r²SCAN run on PdSeO4 (space group C2/c), (021) surface, ending in O over half a plane of Pd and Se, from the bulk band edges finished: CBM depth below vacuum = 5.70 eV
r²SCAN+rVV10 with HSE06 band edges run on Cd(0001) (P6_3/mmc) deposited on MgSiN2(010) (Pna2_1) (remark: this method failed a lab check: a barrier's change between two metals on one substrate) finished: electron Schottky barrier = 2.66 eV, hole Schottky barrier = 2.93 eV